DFT results

At the at 2090 nm, r²SCAN carried to HSE06's gap by Miller's rule level, lithium aluminum disulfide in Pna2_1 (wavelength: 2090) shows a largest effective nonlinear optical coefficient d_eff under phase matching at 2090 nm of 1.38 pm/V, a phase-matched figure of merit d_eff²/n³ at 2090 nm of 0.255 pm²/V², a powder d_eff (λ = 2090 nm) of 1.42 pm/V and a maximum second-order NLO coefficient d with the second harmonic co-polarized with the 2090 nm pump of 1.77 pm/V.